Calculated properties

r2SCAN+U run on MnTcBr6 (space group R-3) finished: magnetic moment = 2.0 μB per formula unit
r²SCAN run on tetragonal Sn3ZnPt4Ce2 (space group P-4m2) (remark: another spin order may be lower) finished: magnetic moment = 1.88 μB/formula unit
r²SCAN run on tetragonal Nb3CuPb2O10 (space group I4_1/amd) finished: net moment per formula unit = 0.00 μB
r2SCAN+U run on orthorhombic CuBaKO3 (space group Pbca) finished: net moment per formula unit = 0.00 μB
r2SCAN+D3(BJ) run on Ca2FeO3Cl (space group P4/nmm) (remark: other calculations of this phase find no net moment) finished: total spin moment = 4.75 μB/formula unit
r2SCAN+U run on trigonal NaMoS2O8 (space group P-3) finished: net moment = 3.0 μB/formula unit
r2SCAN+rVV10 run on orthorhombic RbF·H2O (space group Pnma) finished: net magnetic moment = 0.00 μB/formula unit
r2SCAN+U run on CsBe2TiF8 (space group P-1) finished: total magnetic moment = 1.00 μB/formula unit
r²SCAN run on monoclinic MnAu2F6 (space group C2/m) (remark: another spin order may be lower) finished: magnetic moment = 3.00 μB per formula unit
r²SCAN run on tetragonal Pd4Se3S (space group P4_2/nmc) finished: total magnetization = 0.00 μB per formula unit
vdW-DF2 run on Na2FeO3 (space group Cmc21) finished: total magnetic moment = 0.00 μB per formula unit
HSE06 run on LaCoNb2O7Cl (space group P4/mmm) (remark: another spin order may be lower) finished: total spin moment = 3.0 μB/formula unit
HSE06 run on hexagonal IrSi3 (iridium trisilicide) (space group P6_3mc) finished: magnetic moment = 0.2 μB/formula unit
HSE06 run on tetragonal ZnCo4 (space group I4/m) finished: net moment = 7.31 μB/formula unit
PBEsol run on orthorhombic Pd7V3PH4 (space group Pmmm) finished: total spin moment per formula unit = 2.94 μB
r²SCAN run on monoclinic HfCr3MgN5 (space group Cm) finished: net magnetic moment = 3.0 μB/formula unit